DFT results

cubic InZrCu₄ (space group F4̄3m) was studied in PET-OMat-S (machine-learned potential) (remark: without LO-TO splitting), where its maximum zone-center phonon frequency (no LO-TO splitting) equals 292 cm⁻¹.

Within r2SCAN with HSE06 band edges, B on Si's site in Mg3Al2Si3O12 (space group Ia-3d) (remark: further charges may be stable) is found to have an E_ZPL (electron capture, initial charge 0) of 5.31 eV, a lattice relaxation energy for electron capture by the 0 charge state of 1.82 eV, a ⟨ħω⟩ (e⁻ capture, initial q = 0) of 83 meV, a lower bound to the Huang-Rhys S factor for electron capture at a centre in charge state 0 of 22.1, a classical barrier for electron capture by multiphonon emission at a center of charge 0 of 1.67 eV and an emission maximum assuming radiative electron capture by a center of charge 0 of 3.49 eV.

V2Co3Rh3 (space group Pmmm) was studied in r2SCAN with spin–orbit coupling, where its vanadium orbital moment m_orb for S ∥ c equals -0.016 μB.

hexagonal KAcTe₂ (space group P6₃/mmc) was studied in r2SCAN+rVV10, where its ⟨q_Bader⟩(K) equals 0.81 e, its ⟨q_Bader⟩(Ac) equals 1.92 e and its ⟨q_Bader⟩(Te) equals -1.36 e.

Within r²SCAN, HfMn6Ge6 (space group P6/mmm) is found to have a modulus of rigidity (G) of 103 GPa and an elastic modulus (E) of 251 GPa.

monoclinic Ta₃Nb₈ (space group C2/m) was studied in r²SCAN, where its ΔH_f equals 0.00 eV per atom.

Within r²SCAN, cubic Y₄MgIr (space group F4̄3m) is found to have a stiffness coefficient c11 of 93.5 GPa, a stiffness coefficient c12 of 40.1 GPa and a stiffness coefficient c44 of 20.8 GPa.

Within HSE, RbKCaH4 (space group I4mm) is found to have a computed electronic band gap of 4.49 eV.